Computed values

At the r²SCAN level, YbRh₂Ge₂ [I4/mmm, No. 139] shows an electronic DOS at the Fermi energy of 0.49 per eV per atom.
According to r²SCAN, Ca₂Ir₃CuSn₄ [P-4m2, No. 115] has an electronic DOS at the Fermi energy of 0.56 per eV per atom.
At the r²SCAN level, Rh3Bi [Pm-3m] shows an electronic DOS at the Fermi energy of 0.41 per eV per atom.
At the r²SCAN level, body-centered cubic Pd shows an electronic DOS at the Fermi energy of 1.23 per eV per atom.
At the r²SCAN level, MnAl₃ [I4/mmm, No. 139] shows an electronic DOS at the Fermi energy of 0.40 per eV per atom.
At the r²SCAN level, Nd₁₁Ni₄In₉ [Cmmm, No. 65] shows an electronic DOS at the Fermi energy of 0.57 per eV per atom.
According to r²SCAN, Pr₂Ni₅B₄ [C2/m, No. 12] has an electronic DOS at the Fermi energy of 0.47 per eV per atom.
At the r²SCAN level, MgPt₁₂B₄ [Im-3, No. 204] shows an electronic DOS at the Fermi energy of 0.42 per eV per atom.
At the r²SCAN level, Mg₃PdZn₂ [Cmmm, No. 65] shows an electronic DOS at the Fermi energy of 0.28 per eV per atom.
At the r²SCAN level, Pd8GaSe2 [P-1] shows an electronic DOS at the Fermi energy of 0.45 per eV per atom.
According to r²SCAN, NiPd₂Al₃ [P4/mmm, No. 123] has an electronic DOS at the Fermi energy of 0.33 per eV per atom.
At the r²SCAN level, La₂Sc₂Si₂C [I4/mmm, No. 139] shows an electronic DOS at the Fermi energy of 0.084 per eV per atom.